Computed values

We ran DFT-LDA on a sheet of Sb2S3 (Pnma) (1 layer) and found that its cleavage energy is 0.53 J/m2.